compound	symmetry	method	result
D023 HfAl3	-	RPBE	unit cell volume 280.8 Å³; number of formula units Z 4
tetragonal SrMg7Ni16O32	No. 121	r2SCAN+U	conventional cell volume 1147 Å³; number of formula units Z 2
hexagonal WVC2	No. 187	PBEsol	unit-cell volume 38.80 Å³; number of atoms in the cell 4
Y2CdGa3Ge	Cmcm	r2SCAN	unit cell volume (Z = 4) 588.0 Å³